We ran Stillinger-Weber (force field) on the mercury zinc selenide HgZn3Se4 [Cm] and found that its unit cell volume is 384.3 Å³ and its number of formula units Z is 2.
When ScPd2Al3 intermetallic [P6/mmm] is calculated with PBEsol, the cell volume V is 98.36 Å³, the number of atoms in the cell is 6 and the volume per atom is 16.39 Å³.
When K2Cu intermetallic [P6/mmm] is calculated with LDA, the unit cell volume is 94.36 Å³ and the number of atoms in the cell is 3.
We ran GFN1-xTB (tight binding) on Al4As2PSb [Cm] and found that its volume of the unit cell is 357.1 Å³, its number of formula units Z is 2 and its volume per atom is 22.32 Å³.
When SrEuZnN2 [I4mm] is calculated with r2SCAN, the unit cell volume is 179.9 Å³ and the number of atoms in the cell is 10.
When Ge7Si3 [R3m] is calculated with PET-OMAD-S (machine-learned potential), the unit cell volume (hexagonal axes) is 654.9 Å³ and the number of atoms in the cell is 30.
We ran PET-OMat-S (machine-learned potential) on double perovskite caesium silver indium bromide and found that its cell volume is 1410 Å³ and its number of formula units Z is 4.
We ran PBE on the vanadium molybdenum nitride VMo3N2 [C2/m] and found that its conventional cell volume (24 atoms) is 285.4 Å³.
We ran PBE on indium mononitride and found that its unit cell volume is 64.36 Å³ and its number of atoms in the cell is 4.
We ran r2SCAN+D3(BJ) on hydrogen [P6_3/mmc] (remark: doubtful: two programs disagree under rVV10) and found that its volume of the unit cell (4 atoms) is 54.31 Å³.
When CdZnTe2 [P-4m2] is calculated with PBEsol, the cell volume (4 atoms) is 123.9 Å³ and the volume per atom is 30.98 Å³.
We ran LAK on CCuS2Ta2 [P3m1] and found that its unit cell volume is 90.67 Å³, its number of atoms in the cell is 6 and its volume per atom is 15.11 Å³.
When rock-salt CrN [Fm-3m] is calculated with r2SCAN (remark: not the ground state; doubtful), the cell volume V (Z = 4) is 73.65 Å³.
We ran rev-vdW-DF2 on GaAl2As2Bi [Cm] and found that its cell volume is 314.2 Å³, its number of atoms in the cell is 12 and its volume per atom is 26.19 Å³.
We ran r2SCAN on cubic perovskite BaCrO3 [Pm-3m] and found that its unit-cell volume is 59.95 Å³ and its number of formula units Z is 1.
When Tl3SbTeSe2 [P31] is calculated with r2SCAN+rVV10, the unit cell volume is 667.8 Å³ and the number of atoms in the cell is 21.